First-principles data

Compound  Space group  Functional  Result
HfSnSe4  P-3m1, No. 164  rev-vdW-DF2  unit cell volume (6 atoms) 157.8 Å³
Pb2SnS3  Imm2, No. 44  DFT-r2SCAN  unit cell volume 315.3 Å³; number of atoms in the cell 12
W2MoSi6  C222, No. 21  DFT-PBE  unit cell volume (18 atoms) 245.2 Å³
TaCoGa2  Cmcm, No. 63  PET-OMat-S (machine-learned potential)  unit cell volume 231.3 Å³; number of atoms in the cell 16; volume per atom 14.46 Å³